DFT results

TaB on 6H-SiC(000-1) was studied in r²SCAN, where its interface energy equals 2.80 J/m².